Simulation summary

Formula	Symmetry	Functional	Result	expt.
Sn₃B₃O₇F	Pna2₁	r²SCAN	E_hull 0.0 meV per atom; cohesion energy 5.66 eV per atom; crystallographic density Dx 3.91 g/cc; spin-orbit-corrected formation energy per atom -2.143 eV per atom	-
Na₃Sc₂SbTe₆	C2/m	r2SCAN+rVV10	E_hull 2 meV per atom; cohesion energy 3.59 eV per atom; crystallographic density Dx 4.93 g/cc; spin-orbit-corrected formation energy per atom -1.105 eV per atom	-
Ti2VTe4	Cm	r²SCAN	E_hull 28 meV per atom; cohesion energy 4.08 eV per atom; crystallographic density Dx 6.19 g/cc; spin-orbit-corrected formation energy per atom -0.773 eV per atom	-
NaAcSiSe4	P21/m	r2SCAN+rVV10	E_hull 0.0 meV per atom; cohesion energy 4.36 eV per atom; crystallographic density Dx 5.10 g/cc; spin-orbit-corrected formation energy per atom -1.415 eV per atom	-
Tl₃PO₄	P6₃	r²SCAN	E_hull 0.0 meV per atom; cohesion energy 4.31 eV per atom; crystallographic density Dx 7.34 g/cc; spin-orbit-corrected formation energy per atom -1.622 eV per atom	-
NaYCr₂O₈ (sodium yttrium chromium oxide)	I-4m2	r²SCAN	E_hull 0.0 meV per atom; cohesion energy 5.31 eV per atom; crystallographic density Dx 3.61 g/cc	-
Mn2Fe3Nb(PO4)6	R3	r2SCAN+U	E_hull 7 meV per atom; crystallographic density Dx 3.46 g/cc	-
Rb2SrCaAs2	P-4m2	r2SCAN+rVV10	E_hull 26 meV per atom; cohesion energy 2.99 eV per atom; crystallographic density Dx 3.39 g/cc	-
LiSn(NH₂)₃	P2₁/c	r2SCAN+rVV10	E_hull 0.0 meV per atom; cohesion energy 3.44 eV per atom; crystallographic density Dx 2.49 g/cc; spin-orbit-corrected formation energy per atom -0.392 eV per atom	-
C₅H₇N₃	P2₁2₁2₁	r2SCAN+rVV10	E_hull 127 meV per atom; cohesion energy 4.72 eV per atom; crystallographic density Dx 1.47 g/cc	-
Na₂RhH₂F₈	C2/m	r²SCAN	E_hull 0.0 meV per atom; cohesion energy 3.66 eV per atom; crystallographic density Dx 3.45 g/cc	-
PaPuMoO6	P-31c	r²SCAN	E_hull 189 meV per atom; cohesion energy 6.68 eV per atom; crystallographic density Dx 8.59 g/cc; spin-orbit-corrected formation energy per atom -3.106 eV per atom	-
CsFeI4	P21/c	r2SCAN+U+rVV10	E_hull 24 meV per atom; crystallographic density Dx 4.47 g/cc; spin-orbit-corrected formation energy per atom -0.809 eV per atom	-
WOF₄	I4	r2SCAN+rVV10	E_hull 0.0 meV per atom; cohesion energy 5.28 eV per atom; crystallographic density Dx 5.80 g/cc; spin-orbit-corrected formation energy per atom -2.804 eV per atom	WOF4 (phase not stated): density 5.07 g/cm³; WOF4 (C2/m): formation enthalpy -1407 kJ/mol (298 K)
BaEu(OH)₂Cl₂	P3m1	r²SCAN	E_hull 38 meV per atom; cohesion energy 4.44 eV per atom; crystallographic density Dx 4.10 g/cc	-
Na₃MnF₇ (sodium manganese fluoride)	Cm	r2SCAN+U	E_hull 65 meV per atom; crystallographic density Dx 3.00 g/cc	-